| formula | symmetry | system | theory | result |
|---|---|---|---|---|
| rhombohedral ordered Ga0.5Al0.5Sb | R3m | aluminum vacancy, optimal growth conditions for forming the defect | r2SCAN+rVV10 with HSE06 band edges | E_f(q = 0, E_F = E_VBM) 2.59 eV; E_f(q = -1, E_F = E_VBM) 2.62 eV; E_f(q = -2, E_F = E_VBM) 3.12 eV; E_f(q = -3, E_F = E_VBM) 3.83 eV |
| Hf8C4ON3 | R-3m | - | r²SCAN | λ at the reflectance dip 440 nm; dip reflectance 17 % |
| orthorhombic V-Ru-Rh-Pt compound VRuRhPt | Pmmm | - | r²SCAN | reflectivity (450 nm) 75 %; reflectivity (550 nm) 73 %; reflectivity (633 nm) 70 %; reflectivity (650 nm) 70 % |
| Cs3La2BiSe6 | C2/m | - | r2SCAN+rVV10 shifted to the HSE06 gap | refractive index n for 589 nm light polarised normal to (001) 2.50; n_b(589 nm) 2.68; refractive index along the a axis at 589 nm 2.69 |
| rhombohedral sodium gallium indium bromide NaGaIn2Br6 | R-3 | fixed NaGaIn2Cl6 cell | PBEsol | wavenumber of the lowest-lying optical phonon at the Brillouin zone centre (negative if imaginary) 32.17 1/cm; orientationally averaged electronic relative permittivity ε_r,∞ 5.728; static refractive index n(0) averaged over directions 2.393 |
| YFe2Ge2 | I4/mmm | (103) surface, ending in Fe over Ge | r²SCAN | local magnetic moment of the topmost Fe atoms 2.73 μB |
| orthorhombic ordered Cs0.5Na0.5Au | Pnma | - | r²SCAN | mean atomic volume 32.2 A^3/atom |
| Pd12Cu6Sb | R-3 | - | r²SCAN | DOS(E_F) (with SOC) 0.59 per eV per atom |
| tetragonal cadmium zinc beryllium telluride CdZn2BeTe4 | P-42m | - | r2SCAN+rVV10 | calculated minimum direct band gap 1.87 eV |
| CoCrF7 | I-4 | - | derived from the RPA on the spins' coupling (on r2SCAN+U's orbitals) | RPA stabilization energy of the lowest antiferro- or ferrimagnetic order over FM 60 meV per magnetic atom |
| orthorhombic Sr-Au-Zn compound Sr2Au3Zn | Fmmm | - | r²SCAN | electric field gradient V_zz at Zn 8.62 ×10²¹ V/m²; asymmetry parameter of the electric field gradient at Zn 0.00; abs(C_Q) for Zn 25.4 MHz; maximum zinc nuclear quadrupole resonance (NQR) frequency 7.63 MHz |
| tetragonal vanadium diarsenide (VAs2) | I4/mmm | - | PBEsol | mean density of states in a window of roughly ±0.2 eV centred on E_F 0.629 states/eV per atom; Fermi velocity averaged over the Fermi surface 5.257 10⁵ m/s; G_H 72.26 GPa; modulus of elasticity (Hill average) 184.3 GPa; single-crystal elastic constant C11 257.1 GPa; single-crystal elastic constant C12 76.15 GPa |